Compound, Space group, Functional, Energy separation to the next conduction band at the CBM [eV], Minimum splitting between the top two valence bands near the VBM [eV], Smallest principal effective mass of holes [m_0], Splitting between the spin-up and spin-down valence band maxima [eV], Vertical energy spacing from the valence band edge to the next band below [eV]
monoclinic Cu3GaAl10O18, C2/m, DFT-r2SCAN, 0.98, 0.00, 2.21, 0.00, 0.00
rhombohedral MgAl2Se2S2, R-3m, r2SCAN+rVV10, 0.13, 0.00, 1.89, 0.00, 0.00